Formula; Space group; System; Theory; Result
RhLiS₂; R-3m, No. 166; temperature: 300, bands: hse06, carriers: holes, doping: 19; AMSET without the carriers' screening of phonons (r2SCAN's bands fitted to HSE06's, with spin-orbit coupling); Seebeck coefficient with 10¹⁹ holes per cm³ at 300 K by AMSET 501 μV/K
Be₄ZnSe₅; Imm2, No. 44; temperature: 300, bands: hse06, carriers: holes, doping: 19; AMSET (r2SCAN's bands fitted to HSE06's, with spin-orbit coupling); "Seebeck coefficient with 10¹⁹ holes per cm³ at 300 K by AMSET 262 μV/K; peak power factor with holes at 300 K by AMSET 10.6 μW/(cm K²); peak figure of merit with holes at 300 K for an assumed lattice 0.23"
MgZnGeSe4; I-4; temperature: 300, carriers: holes, doping: 19; AMSET in r2SCAN with spin-orbit coupling; Seebeck coefficient with 10¹⁹ holes per cm³ at 300 K by AMSET 371 μV/K
thulium oxide selenide; P-3m1, No. 164; temperature: 300, carriers: holes, doping: 19; AMSET in r2SCAN with spin-orbit coupling; Seebeck coefficient with 10¹⁹ holes per cm³ at 300 K by AMSET 257 μV/K
NbKN₂; I-42d, No. 122; temperature: 300, bands: hse06, carriers: holes, doping: 19; AMSET (r2SCAN's bands fitted to HSE06's, with spin-orbit coupling); Seebeck coefficient with 10¹⁹ holes per cm³ at 300 K by AMSET 341 μV/K
ordered Ga₀.₅Al₀.₅S; P3m1, No. 156; temperature: 300, bands: hse06, carriers: holes, doping: 19; AMSET (r2SCAN's bands fitted to HSE06's, with spin-orbit coupling); "Seebeck coefficient with 10¹⁹ holes per cm³ at 300 K by AMSET 308 μV/K; peak power factor with holes at 300 K by AMSET 8.9 μW/(cm K²); peak figure of merit with holes at 300 K for an assumed lattice 0.23"
Be₂ZnS₃; Cc, No. 9; -; AMSET (r2SCAN's bands fitted to HSE06's, with spin-orbit coupling); "Seebeck coefficient with 10¹⁹ holes per cm³ at 300 K by AMSET 323 μV/K; conductivity with 10¹⁹ holes per cm³ at 300 K by AMSET 53 S/cm; rate at which polar phonons scatter holes in the pure crystal at 300 K 33.1 per ps; share of polar phonons in the pure crystal's scattering of holes at 300 K 87 %"